Simulation summary

According to r2SCAN+rVV10, HgInSeI [P3m1] has an energy above hull of 20 meV/atom, a cohesive energy of 2.36 eV/atom, a density of 6.64 g/cm³ and a formation energy with spin-orbit coupling of -0.473 eV/atom.